First-principles data

Q: What does r2SCAN+rVV10 give for Ag4CuI5 (I-4)?
A: The cell volume (20 atoms) is 656.4 Å³ and the volume per atom is 32.82 Å³.

Task: estimate the HSEsol result for Sr3BaTe2Se2 (P4/nmm).
Answer: volume of the unit cell (16 atoms) 552.0 Å³ and volume per atom 34.50 Å³

Task: estimate the r2SCAN+rVV10 result for Cd7CaTe8 (F-43m).
Answer: unit cell volume (64 atoms) 2284 Å³ and volume per atom 35.69 Å³

Task: estimate the r2SCAN result for Zn2Pt (P4/mmm).
Answer: unit-cell volume 51.90 Å³ and number of formula units Z 1

Q: What does vdW-DF3-opt2 give for SnZrTiSe6 (R3)?
A: The unit cell volume (hexagonal axes, 27 atoms) is 660.4 Å³ and the volume per atom is 24.46 Å³.

Q: What does HSE06 give for zinc orthosilicate phase IV?
A: The volume of the conventional unit cell is 653.5 Å³ and the number of atoms in the cell is 56.

Q: What does PBE+D3(BJ) give for Na2Rb3Br5 (I4/mmm)?
A: The unit cell volume (20 atoms) is 720.0 Å³.

Q: What does SCAN give for PbCaTe2 (Cmmm)?
A: The conventional cell volume (8 atoms) is 267.7 Å³.

Task: estimate the WC result for alpha-Sn (Fd-3m).
Answer: conventional cell volume 283.9 Å³ and number of atoms in the cell 8

Q: What does HSE12 give for Sn7Ge3PbSi (P3m1)?
A: The volume of the unit cell is 369.5 Å³, the number of atoms in the cell is 12 and the volume per atom is 30.79 Å³.

Task: estimate the HSE06 result for La4PAsSb2 (P2/m).
Answer: cell volume V 252.5 Å³ and number of formula units Z 1

Task: estimate the r2SCAN result for antiperovskite InMn3N (Pm-3m).
Answer: cell volume V (Z = 1) 68.75 Å³

Q: What does HSE06 give for Al4Ga2CuLa (P4/mmm)?
A: The cell volume V (Z = 1) is 149.6 Å³.

Task: estimate the r2SCAN result for Ta2NiSe7 (C2/m).
Answer: cell volume (Z = 4) 910.4 Å³

Q: What does r2SCAN give for Ga11InCu4As8S8 (P-4m2)?
A: The unit cell volume is 670.7 Å³ and the number of formula units Z is 1.

Task: estimate the AM05 result for Hg2SnPb3Te6 (P3m1).
Answer: unit cell volume (12 atoms) 375.8 Å³